r²SCAN gives Ag2ZnAl2 (C2/c) a principal component of the electric field gradient at the silver site of 3.23 ×10²¹ V/m², a (V<sub>xx</sub> − V<sub>yy</sub>)/V<sub>zz</sub> at the Ag site of 0.40, a principal component of the electric field gradient at the zinc site of 2.33 ×10²¹ V/m², a (V<sub>xx</sub> − V<sub>yy</sub>)/V<sub>zz</sub> at the Zn site of 0.78, a magnitude of e²qQ/h at the Zn site of 6.87 MHz and a highest Zn NQR frequency of 1.88 MHz.
r²SCAN+U gives monoclinic Mn<sub>3</sub>OF<sub>5</sub> (P2/m, No. 10) a principal component of the electric field gradient at the oxygen site of -10.1 ×10²¹ V/m², a (V<sub>xx</sub> − V<sub>yy</sub>)/V<sub>zz</sub> at the O site of 0.03, a magnitude of e²qQ/h at the O site of 6.27 MHz and a highest O NQR frequency of 1.88 MHz.
r²SCAN predicts that tetragonal intermetallic NbV<sub>3</sub>Pd<sub>12</sub> (P4/mmm, No. 123) has a principal component of the electric field gradient at the niobium site of -0.35 ×10²¹ V/m², a (V<sub>xx</sub> − V<sub>yy</sub>)/V<sub>zz</sub> at the Nb site of 0.00, a magnitude of e²qQ/h at the Nb site of 2.67 MHz and a highest Nb NQR frequency of 0.446 MHz.
r²SCAN predicts that CdAl2Se2S2 (C2) has a principal component of the electric field gradient at the cadmium site of 4.14 ×10²¹ V/m², a (V<sub>xx</sub> − V<sub>yy</sub>)/V<sub>zz</sub> at the Cd site of 0.69, a principal component of the electric field gradient at the selenium site of -13.2 ×10²¹ V/m², a (V<sub>xx</sub> − V<sub>yy</sub>)/V<sub>zz</sub> at the Se site of 0.38, a principal component of the electric field gradient at the sulfur site of -7.47 ×10²¹ V/m² and a (V<sub>xx</sub> − V<sub>yy</sub>)/V<sub>zz</sub> at the S site of 0.28.
r²SCAN predicts that orthorhombic ordered Ta<sub>0.25</sub>Nb<sub>0.75</sub>Mo (Pmmm, No. 47) has a principal component of the electric field gradient at the tantalum site of -1.74 ×10²¹ V/m², a (V<sub>xx</sub> − V<sub>yy</sub>)/V<sub>zz</sub> at the Ta site of 0.23, a magnitude of e²qQ/h at the Ta site of 133 MHz and a highest Ta NQR frequency of 28.4 MHz.
r²SCAN gives Zr4Mo2In3C3 (C2/c) a principal component of the electric field gradient at the molybdenum site of 3.27 ×10²¹ V/m², a (V<sub>xx</sub> − V<sub>yy</sub>)/V<sub>zz</sub> at the Mo site of 0.78, a magnitude of e²qQ/h at the Mo site of 1.74 MHz and a highest Mo NQR frequency of 0.477 MHz.
r²SCAN predicts that tetragonal lanthanum cobalt gallium carbide (La<sub>2</sub>CoGaC) (P4/mmm, No. 123) has a principal component of the electric field gradient at the carbon site of -2.95 ×10²¹ V/m² and a (V<sub>xx</sub> − V<sub>yy</sub>)/V<sub>zz</sub> at the C site of 0.00.
r²SCAN+rVV10 gives BaAg2ThI8 (#2) a principal component of the electric field gradient at the thorium site of 12.6 ×10²¹ V/m², a (V<sub>xx</sub> − V<sub>yy</sub>)/V<sub>zz</sub> at the Th site of 0.68, a magnitude of e²qQ/h at the Th site of 946 MHz and a highest Th NQR frequency of 264 MHz.